First-principles data

Ca$_{3}$Ag$_{4}$Zn$_{2}$ in C2/m; r²SCAN; electronic density of states at the Fermi level N(E$_{F}$): 0.48 per eV per atom
Y2Co5GaB2 in P4/mbm; r²SCAN; electronic density of states at the Fermi level N(E$_{F}$): 0.29 per eV per atom